Formula & Space group & Functional & Remark & Result \\
\hline
ZrSi$_7$C$_5$Ge$_3$ & Pm & DFT (PBEsol) & - & unit cell volume (16 atoms) 214.8 Å³; volume per atom 13.42 Å³ \\
SnPbSeTe & P4mm & DFT (PBEsol) & - & cell volume (Z = 2) 239.8 Å³ \\
Nb$_4$C$_3$Al MAX phase & - & PET-OMat-S (machine-learned potential) & - & conventional cell volume (16 atoms) 210.4 Å³ \\
ScLi$_5$F$_8$ & P4$_3$32 & r2SCAN meta-GGA & - & unit cell volume 575.7 Å³; number of atoms in the cell 56 \\
La4NiIn3 & Pmm2 & MACE-MPA-0 (machine-learned potential) & - & volume of the unit cell 243.7 Å³; number of formula units Z 1; volume per atom 30.46 Å³ \\
SnCoHf$_2$ & P2$_1$/m & SevenNet-0 (machine-learned potential) & doubtful: it relaxed to a cell whose proportions differ from the given one's by over 8% & unit cell volume 159.5 Å³; number of formula units Z 2 \\
Ga$_3$InFe$_2$Se$_8$ & C2 & DFT (PBEsol) & - & unit cell volume 674.7 Å³; number of atoms in the cell 28 \\
Sn$_2$CdMgO$_6$ & R3 & DFT (PBE) & - & cell volume (hexagonal axes) 377.5 Å³; number of atoms in the cell 30 \\
C3Si4Ge7 & R3m & r2SCAN meta-GGA & - & unit-cell volume (hexagonal axes, Z = 3) 724.8 Å³ \\
cubic perovskite TiPbO$_3$ & - & DFT (PBEsol) & - & volume of the conventional unit cell (5 atoms) 60.24 Å³ \\
Al$_2$Si$_2$O$_7$ & P2$_1$/c & r2SCAN meta-GGA & - & unit cell volume (Z = 2) 228.8 Å³ \\
AuAgZr & I4mm & r2SCAN meta-GGA & - & conventional cell volume (Z = 2) 112.8 Å³ \\